compound; symmetry; method; result
Ho3Ni6Al2; Im-3m; r2SCAN meta-GGA; "absorptive part of the interband relative permittivity at 0.5 eV 90; absorptive part of the interband relative permittivity at 0.75 eV 64; absorptive part of the interband relative permittivity at 1 eV 35; absorptive part of the interband relative permittivity at 1.25 eV 25; absorptive part of the interband relative permittivity at 1.5 eV 25; absorptive part of the interband relative permittivity at 2 eV 30"
Ni2HfAl; P63/mmc; r2SCAN meta-GGA; "absorptive part of the interband relative permittivity at 0.5 eV 21; absorptive part of the interband relative permittivity at 0.75 eV 27; absorptive part of the interband relative permittivity at 1 eV 27; absorptive part of the interband relative permittivity at 1.25 eV 20; absorptive part of the interband relative permittivity at 1.5 eV 16; absorptive part of the interband relative permittivity at 2 eV 12"
Ni4PtCu; Cmmm; r2SCAN meta-GGA; "absorptive part of the interband relative permittivity at 3 eV 12; absorptive part of the interband relative permittivity at 5 eV 4.9"
Y2NiZn5; Cmcm, orthorhombic; r2SCAN meta-GGA; "absorptive part of the interband relative permittivity at 0.5 eV 104; absorptive part of the interband relative permittivity at 0.75 eV 85; absorptive part of the interband relative permittivity at 1 eV 56; absorptive part of the interband relative permittivity at 1.25 eV 39; absorptive part of the interband relative permittivity at 1.5 eV 22; absorptive part of the interband relative permittivity at 2 eV 14"
Y6CSe5; C2/m, monoclinic; r2SCAN meta-GGA; "absorptive part of the interband relative permittivity at 3 eV 4.2; absorptive part of the interband relative permittivity at 5 eV 8.2"
Sc2OsPt; Fm-3m; r2SCAN meta-GGA; "absorptive part of the interband relative permittivity at 3 eV 9.4; absorptive part of the interband relative permittivity at 5 eV 14"
Sc3OsC4; C2/m, monoclinic; r2SCAN meta-GGA; "absorptive part of the interband relative permittivity at 0.5 eV 6.7; absorptive part of the interband relative permittivity at 0.75 eV 11; absorptive part of the interband relative permittivity at 1 eV 12; absorptive part of the interband relative permittivity at 1.25 eV 13; absorptive part of the interband relative permittivity at 1.5 eV 14; absorptive part of the interband relative permittivity at 2 eV 15"
Ti5Mo; P-1, triclinic; r2SCAN meta-GGA; "absorptive part of the interband relative permittivity at 3 eV 20; absorptive part of the interband relative permittivity at 5 eV 8.0"
Ta3CP; Cmcm, orthorhombic; r2SCAN meta-GGA; "absorptive part of the interband relative permittivity at 0.5 eV 104; absorptive part of the interband relative permittivity at 0.75 eV 56; absorptive part of the interband relative permittivity at 1 eV 38; absorptive part of the interband relative permittivity at 1.25 eV 31; absorptive part of the interband relative permittivity at 1.5 eV 27; absorptive part of the interband relative permittivity at 2 eV 15"
ZrPt2Ag; I4/mmm; r2SCAN meta-GGA; "absorptive part of the interband relative permittivity at 0.5 eV 1.1; absorptive part of the interband relative permittivity at 0.75 eV 2.7; absorptive part of the interband relative permittivity at 1 eV 6.5; absorptive part of the interband relative permittivity at 1.25 eV 22; absorptive part of the interband relative permittivity at 1.5 eV 29; absorptive part of the interband relative permittivity at 2 eV 25"
La2Rh2Al; C2/c; r2SCAN meta-GGA; "absorptive part of the interband relative permittivity at 3 eV 17; absorptive part of the interband relative permittivity at 5 eV 6.8"
Sr4LaIn5; P4/mmm, tetragonal; r2SCAN meta-GGA; "absorptive part of the interband relative permittivity at 0.5 eV 48; absorptive part of the interband relative permittivity at 0.75 eV 23; absorptive part of the interband relative permittivity at 1 eV 21; absorptive part of the interband relative permittivity at 1.25 eV 20; absorptive part of the interband relative permittivity at 1.5 eV 21; absorptive part of the interband relative permittivity at 2 eV 14"
Ta4InGeC2; P-6m2; r2SCAN meta-GGA; "absorptive part of the interband relative permittivity at 3 eV 16; absorptive part of the interband relative permittivity at 5 eV 11"
Cu5Ge2; Cmcm; r2SCAN meta-GGA; "absorptive part of the interband relative permittivity at 3 eV 9.7; absorptive part of the interband relative permittivity at 5 eV 7.7"
ordered Hf0.125Ti0.875N; Fm-3m, cubic; r2SCAN meta-GGA; "absorptive part of the interband relative permittivity at 0.5 eV 35; absorptive part of the interband relative permittivity at 0.75 eV 9.8; absorptive part of the interband relative permittivity at 1 eV 5.2; absorptive part of the interband relative permittivity at 1.25 eV 4.0; absorptive part of the interband relative permittivity at 1.5 eV 2.1; absorptive part of the interband relative permittivity at 2 eV 1.6"
Y3IrPd2Al3; P-62m; r2SCAN meta-GGA; "absorptive part of the interband relative permittivity at 3 eV 9.8; absorptive part of the interband relative permittivity at 5 eV 8.8"
Co3Pt5; P4/mmm, tetragonal; r2SCAN meta-GGA; "absorptive part of the interband relative permittivity at 3 eV 13; absorptive part of the interband relative permittivity at 5 eV 6.2"
Pd2Pt5Cu; I4/mmm, tetragonal; r2SCAN meta-GGA; "absorptive part of the interband relative permittivity at 0.5 eV 205; absorptive part of the interband relative permittivity at 0.75 eV 104; absorptive part of the interband relative permittivity at 1 eV 52; absorptive part of the interband relative permittivity at 1.25 eV 36; absorptive part of the interband relative permittivity at 1.5 eV 30; absorptive part of the interband relative permittivity at 2 eV 21"
Rh2AuGa; P4/mmm, tetragonal; r2SCAN meta-GGA; "absorptive part of the interband relative permittivity at 0.5 eV 46; absorptive part of the interband relative permittivity at 0.75 eV 31; absorptive part of the interband relative permittivity at 1 eV 28; absorptive part of the interband relative permittivity at 1.25 eV 23; absorptive part of the interband relative permittivity at 1.5 eV 22; absorptive part of the interband relative permittivity at 2 eV 20"
Ba2CaSn2; C2/m; r2SCAN meta-GGA; "absorptive part of the interband relative permittivity at 3 eV 12; absorptive part of the interband relative permittivity at 5 eV 4.9"
Mg2Rh5B3; P4/mbm, tetragonal; r2SCAN meta-GGA; "absorptive part of the interband relative permittivity at 3 eV 13; absorptive part of the interband relative permittivity at 5 eV 7.6"
MnRhCuSn; F-43m, cubic; r2SCAN meta-GGA; "absorptive part of the interband relative permittivity at 0.5 eV 30; absorptive part of the interband relative permittivity at 0.75 eV 15; absorptive part of the interband relative permittivity at 1 eV 6.0; absorptive part of the interband relative permittivity at 1.25 eV 5.4; absorptive part of the interband relative permittivity at 1.5 eV 8.9; absorptive part of the interband relative permittivity at 2 eV 14"
LaRhS; P-6m2, hexagonal; r2SCAN meta-GGA; "absorptive part of the interband relative permittivity at 3 eV 12; absorptive part of the interband relative permittivity at 5 eV 8.7"
Sr2Pt3AlSi4; P-4m2; r2SCAN meta-GGA; "absorptive part of the interband relative permittivity at 0.5 eV 71; absorptive part of the interband relative permittivity at 0.75 eV 33; absorptive part of the interband relative permittivity at 1 eV 24; absorptive part of the interband relative permittivity at 1.25 eV 19; absorptive part of the interband relative permittivity at 1.5 eV 19; absorptive part of the interband relative permittivity at 2 eV 10"
Au2Sb3; R-3m, rhombohedral; r²SCAN+rVV10; "absorptive part of the interband relative permittivity at 3 eV 6.1; absorptive part of the interband relative permittivity at 5 eV 2.8"
SrY2Ni4Ga2; C2/m, monoclinic; r2SCAN meta-GGA; "absorptive part of the interband relative permittivity at 3 eV 9.8; absorptive part of the interband relative permittivity at 5 eV 5.5"
La3FeSb; Pm-3m; r²SCAN+rVV10; "absorptive part of the interband relative permittivity at 0.5 eV 36; absorptive part of the interband relative permittivity at 0.75 eV 18; absorptive part of the interband relative permittivity at 1 eV 14; absorptive part of the interband relative permittivity at 1.25 eV 16; absorptive part of the interband relative permittivity at 1.5 eV 15; absorptive part of the interband relative permittivity at 2 eV 19"
ScPd2Al; P63/mmc, hexagonal; r2SCAN meta-GGA; "absorptive part of the interband relative permittivity at 3 eV 13; absorptive part of the interband relative permittivity at 5 eV 5.6"
La2Pt4ZnGa3; P-4m2, tetragonal; r2SCAN meta-GGA; "absorptive part of the interband relative permittivity at 0.5 eV 77; absorptive part of the interband relative permittivity at 0.75 eV 53; absorptive part of the interband relative permittivity at 1 eV 35; absorptive part of the interband relative permittivity at 1.25 eV 25; absorptive part of the interband relative permittivity at 1.5 eV 19; absorptive part of the interband relative permittivity at 2 eV 13"
ordered TlCuSe0.5S1.5; C2, monoclinic; r2SCAN meta-GGA; "absorptive part of the interband relative permittivity at 3 eV 4.0; absorptive part of the interband relative permittivity at 5 eV 6.8"
Ba2Mg3In4Al; P-4m2; r2SCAN meta-GGA; "absorptive part of the interband relative permittivity at 0.5 eV 50; absorptive part of the interband relative permittivity at 0.75 eV 24; absorptive part of the interband relative permittivity at 1 eV 25; absorptive part of the interband relative permittivity at 1.25 eV 16; absorptive part of the interband relative permittivity at 1.5 eV 16; absorptive part of the interband relative permittivity at 2 eV 19"
La3Pt4Ga2; C2/m; r2SCAN meta-GGA; "absorptive part of the interband relative permittivity at 0.5 eV 69; absorptive part of the interband relative permittivity at 0.75 eV 52; absorptive part of the interband relative permittivity at 1 eV 36; absorptive part of the interband relative permittivity at 1.25 eV 27; absorptive part of the interband relative permittivity at 1.5 eV 20; absorptive part of the interband relative permittivity at 2 eV 14"